Computed values

## SrMgSi (Pnma, #62), under uniaxial strain of +1% in the [100] direction
revM11 results
theoretical band gap: 4.33 eV

## CoInSn (Fddd, #70)
DFT-r2SCAN results
sizes of spin moments (with spin-orbit coupling, Co): 0.95 μB

## La3WO6(BO3) (P6_3, #173)
DFT-r2SCAN results
density: 6.60 g/cm³
energy above competing phases: -17 meV/atom
cohesive energy: 7.00 eV/atom

## Mg4IrPtAl2(11-20) surface (P-6m2, #187), film 10.8 angstroms in thickness
rev-vdW-DF2 results
work function: 4.34 eV

## NaCrGe2O6 pyroxene
r²SCAN+U results
remark: without LO-TO splitting
highest zone-center phonon frequency: 926 cm⁻¹

## C10H16Cu3N10Zn (P-1, #2)
r²SCAN+rVV10 results
other spins edge below the valence band top: 0.38 eV
other spins edge above the conduction band bottom: 1.27 eV

## K2RuO2F (P-3m1)
DFT-PBEsol results
lowest optical phonon at the zone centre (negative if imaginary): 102.9 cm⁻¹

## Cs2NaSmCl6 (Fm-3m), electrons
r²SCAN + SOC results
Seebeck coefficient at 600 K (doping 1e+18 per cm³): -731 μV/K
Seebeck coefficient at 600 K (doping 1e+19 per cm³): -533 μV/K
Seebeck coefficient at 600 K (doping 1e+20 per cm³): -337 μV/K
Seebeck coefficient at 600 K (doping 1e+21 per cm³): -156 μV/K

## TaRhNi4 (F-43m, #216), (111) biaxial strain, ε = +1%
r²SCAN-L results
density of states within about 0.2 eV of the Fermi level: 1.109 states/eV per atom

## ordered HfIn0.5Al0.5 (I-4m2, #119)
WC results
density of states within about 0.2 eV of the Fermi level: 0.428 states/eV per atom
mean Fermi velocity: 3.565 10⁵ m/s

## TlNbO3 (thallium niobate) (R3m, #160)
DFT-HSE06 results
theoretical band gap: 2.34 eV

## SrMg2Sb2 (P-3m1, #164)
r²SCAN + SOC results
remark: The undoped crystal's own electrons and holes change the coefficient by 10 μV/K or more up to 10¹⁸ per cm³ at 900 K, and the second set's often at heavier doping and lower temperature too. Those values hang on the gap, and on giving electrons and holes the same relaxation time. r2SCAN usually makes a gap too narrow. HSE06 gives these bands a gap of 1.27 eV
undoped carriers of each sign (600 K): 1e+15 per cm³
undoped carriers of each sign (900 K): 7.8e+16 per cm³